We ran r2SCAN on Cs4SrSn3Se9 in R3 and found that its NLO coefficient d$_{powder}$ is 17.2 pm/V, its d$_{max}$ for E(2ω) ∥ E(ω) is 28.7 pm/V and its Miller's delta is 0.288 pm/V.

We ran r2SCAN on Co4 Cu1 Ga1 S8 in F$\bar{4}$3m, #216 and found that its NLO coefficient d$_{powder}$ is 23.3 pm/V, its d$_{max}$ for E(2ω) ∥ E(ω) is 31.9 pm/V, its refractive index n is 3.743 and its Miller's delta is 0.011 pm/V.